When Mg2HfAs (#6) is calculated with r2SCAN+rVV10, the magnetic moment is 0.00 μB per formula unit.
When Ca2SnS4 (#65) is calculated with DFT (r2SCAN), the net moment per formula unit is 0.00 μB.
When La8GeAs5 (I-4) is calculated with r2SCAN+rVV10, the net magnetic moment is 0.00 μB per formula unit.
We ran hybrid DFT (HSE06) on zinc-blende GaP and found that its magnetic moment per formula unit is 0.00 μB.